Calculated properties

In0.9375Ga0.0625As0.9375Sb0.0625/In0.375Al0.625As0.8125Sb0.1875 (substrate: InAs(001)); HSE06 + spin-orbit coupling; E_c(In0.375Al0.625As0.8125Sb0.1875) - E_c(In0.9375Ga0.0625As0.9375Sb0.0625) 0.803 eV; E_v(In0.9375Ga0.0625As0.9375Sb0.0625) - E_v(In0.375Al0.625As0.8125Sb0.1875) 0.0690 eV; calculated E_g(In0.9375Ga0.0625As0.9375Sb0.0625) 0.202 eV; calculated E_g(In0.375Al0.625As0.8125Sb0.1875) 1.07 eV